At the DFT-r2SCAN level, FePSe (space group P21/c) shows a b-axis hole effective mass of 2.2 mₑ, a mh* (2° from a) of 3.5 mₑ and a hole effective mass at 2 degrees from the direction perpendicular to the ab plane of 10 mₑ.
According to DFT-r2SCAN, Na3Ca2RhO6 (space group C2/m) has a b-axis hole effective mass of 7.1 mₑ and a mh* (7° from a) of 12 mₑ.
According to DFT-r2SCAN, clinopyroxene ZnSiO3 has a valence-band hole effective mass at an angle of 8° to c of 3.1 mₑ, a b-axis hole effective mass of 3.7 mₑ and a mh at 8° to the (100) plane normal of 7.4 mₑ.
At the r2SCAN+rVV10 level, Sb6 Sn1 Te10 (space group R-3m, #166) shows a hole effective mass in the ab plane of 0.090 mₑ and a c-axis hole effective mass of 0.27 mₑ.
At the r2SCAN+rVV10 level, C26H26F2O2Ti (space group C2, #5) shows a hole effective mass at 23° from [101] of 5.3 mₑ, a b-axis hole effective mass of 9.6 mₑ and a hole effective mass at 21° from [10−1] of 12 mₑ.
At the DFT-r2SCAN level, Np2ONS (space group P3m1) shows a hole effective mass in the ab plane of 36 mₑ.
According to r2SCAN+rVV10, Cl4 Cu2 K1 Tl1 (space group I222, #23) has a hole effective mass along a of 1.4 mₑ, a b-axis hole effective mass of 1.5 mₑ and a c-axis hole effective mass of 2.4 mₑ.
According to DFT-r2SCAN, In6 S19 Sn8 (space group P1, #1) has a mh* (5° from a) of 0.71 mₑ, a hole effective mass at 7° from [01−1] of 1.4 mₑ and a hole effective mass at 6° from [1−1−1] of 4.6 mₑ.
At the DFT-r2SCAN level, O5 Sb2 (space group Cmcm, #63) shows a c-axis hole effective mass of 0.55 mₑ and a hole effective mass along a of 44 mₑ.
According to r2SCAN+rVV10, As2 Fr2 Ga2 Se1 (space group C2/m, #12) has a b-axis hole effective mass of 0.24 mₑ, a mh at 8° to the (100) plane normal of 2.4 mₑ and a valence-band hole effective mass at an angle of 8° to c of 3.2 mₑ.
According to r2SCAN+U, F10 Ni3 Rb4 (space group I4/mmm, #139) has a hole effective mass in the ab plane of 19 mₑ.
According to DFT-r2SCAN, Ba1 N1 O1 Y1 (space group Pca21, #29) has a c-axis hole effective mass of 0.77 mₑ and a hole effective mass along a of 2.5 mₑ.
According to DFT-r2SCAN, Ca2 O6 Pu1 (space group Pnnm, #58) has a c-axis hole effective mass of 1.9 mₑ, a hole effective mass along a of 3.2 mₑ and a b-axis hole effective mass of 3.5 mₑ.
At the r2SCAN+rVV10 level, Cs1 F1 H1 (space group I4/mmm, #139) shows a hole effective mass in the ab plane of 1.6 mₑ.
According to DFT-r2SCAN, Am1 O6 Ti2 (space group C2/m, #12) has a hole effective mass at 23 degrees from the direction perpendicular to the ab plane of 5.4 mₑ, a b-axis hole effective mass of 6.5 mₑ and a mh* along [10−1] of 21 mₑ.
According to r2SCAN+U, TiF3 (space group C2/c) has a hole effective mass at 17 degrees from the direction perpendicular to the ab plane of 8.4 mₑ, a b-axis hole effective mass of 19 mₑ and a mh* (17° from a) of 31 mₑ.
According to DFT-r2SCAN, I1 O8 P2 Pu1 (space group C2/m, #12) has a hole effective mass along a of 4.4 mₑ and a b-axis hole effective mass of 9.8 mₑ.
According to r2SCAN+rVV10, Dy1 I2 S2 Sm1 (space group Pmm2, #25) has a c-axis hole effective mass of 0.75 mₑ, a hole effective mass along a of 1.1 mₑ and a b-axis hole effective mass of 1.6 mₑ.
At the r2SCAN+rVV10 level, Cu1 Rb3 Te2 (space group R-3c, #167) shows a hole effective mass in the ab plane of 26 mₑ and a c-axis hole effective mass of 5.0 mₑ.
According to r2SCAN+rVV10, C10H12O8 (space group P-1, #2) has a hole effective mass at 5° from [011] of 5.4 mₑ, a mh at 22° to the (100) plane normal of 12 mₑ and a hole effective mass at 17° from [11−1] of 29 mₑ.
At the r2SCAN+rVV10 level, C15H11N3O6 (space group P-1) shows a c-axis hole effective mass of 8.3 mₑ and a mh* (5° from a) of 41 mₑ.
At the r2SCAN+U level, Cl4 Cs1 U1 (space group C2/c, #15) shows a c-axis hole effective mass of 0.17 mₑ, a mh* (⊥ bc plane) of 14 mₑ and a b-axis hole effective mass of 26 mₑ.
At the r2SCAN+rVV10 level, C14H16F2O2 (space group P-1) shows a hole effective mass at 13° from [1−10] of 2.8 mₑ and a mh* (16° from a) of 21 mₑ.
According to r2SCAN+rVV10, Bi2 Cl1 Rh1 S4 (space group C2/m, #12) has a valence-band hole effective mass at an angle of 11° to c of 2.0 mₑ and a hole effective mass perpendicular to that direction of 0.65 mₑ.
At the r2SCAN+rVV10 level, Ca1 Ga2 I8 (space group C2/m, #12) shows a mh at 18° to the (100) plane normal of 1.6 mₑ, a valence-band hole effective mass at an angle of 18° to c of 3.3 mₑ and a b-axis hole effective mass of 4.2 mₑ.
At the r2SCAN+rVV10 level, Ba4 O1 P1 Sb1 (space group I4mm, #107) shows a hole effective mass in the ab plane of 0.29 mₑ and a c-axis hole effective mass of 1.4 mₑ.
At the r2SCAN+rVV10 level, CsLiHfSe3 (space group P21/m) shows a b-axis hole effective mass of 0.45 mₑ, a mh* along [101] of 0.78 mₑ and a hole effective mass at 4° from [10−1] of 12 mₑ.
According to r2SCAN+rVV10, I5 In1 Pb2 (space group I4/mcm, #140) has a hole effective mass in the ab plane of 0.78 mₑ and a c-axis hole effective mass of 1.0 mₑ.
According to r2SCAN+rVV10, ordered Rb0.625K0.375H (space group R-3m, #166) has a hole effective mass in the ab plane of 1.5 mₑ and a c-axis hole effective mass of 1.6 mₑ.
At the DFT-r2SCAN level, Sr2Cu3O5 (space group Cmmm) shows a hole effective mass along a of 0.33 mₑ and a b-axis hole effective mass of 0.87 mₑ.
According to DFT-r2SCAN, beta-NbON has a mh at 37° to the (100) plane normal of 0.86 mₑ, a valence-band hole effective mass at an angle of 37° to c of 1.4 mₑ and a b-axis hole effective mass of 5.6 mₑ.
At the r2SCAN+U level, Co2 F6 Mg1 (space group R3, #146) shows a hole effective mass in the ab plane of 32 mₑ.